First-principles data

Crystal; Symmetry; Theory; Result
AgCuCoSn; F-43m; PBEsol; "unit cell volume 234.9 Å³; number of formula units Z 4; volume per atom 14.68 Å³"
Hg2InVAs4; I-4; PBE; "unit cell volume 438.5 Å³; number of formula units Z 2"
Cu2Au2Ag; C2/c; PET-OMat-S (machine-learned potential); "unit cell volume 311.3 Å³; number of atoms in the cell 20"
InAg6Al; P4/mmm; rVV10; "unit cell volume 147.5 Å³; number of atoms in the cell 8"
Hf2MnNi2; Immm; r2SCAN; unit cell volume (Z = 2) 156.7 Å³
V5Sn2Sb; I4/mcm; r2SCAN; "unit cell volume 573.8 Å³; number of atoms in the cell 32"
Si11Ge; C2; r2SCAN; unit cell volume (Z = 2) 444.3 Å³
Zn2PN3; Cmc21; PET-OMAD-S (machine-learned potential); "unit cell volume 249.9 Å³; number of atoms in the cell 24"